First-principles data

| crystal | space group | system | functional | remark | formation enthalpy [eV] |
|---|---|---|---|---|---|
| orthorhombic AuAg$_{14}$Bi | Amm2 | neutral antisite bismuth on the silver sublattice (site 5 of 7), 32-site supercell, all Δμ = 0 relative to the elemental phases | r2SCAN-L | doubtful: it includes the strain energy of another functional's geometry | 0.6 |
| hexagonal RhB | P6$_{3}$/mmc | neutral vacancy on the rhodium sublattice, 32-atom host supercell, B-rich regime | LDA | doubtful: it includes the strain energy of another functional's geometry | 2.5 |
| hexagonal Ti$_{10}$Al$_{3}$Sb$_{3}$ | P$\bar{6}$2m | neutral vacancy on the antimony sublattice, 32-site supercell, all Δμ = 0 relative to the elemental phases | r2SCAN+SOC | - | 4.1 |
| hexagonal AlZr$_{3}$N$_{2}$ | P6$_{3}$/mmc | neutral vacancy on the zirconium sublattice, 2a position, fractional coordinates 0, 0, 0, zirconium-rich environment | r2SCAN | - | 3.7 |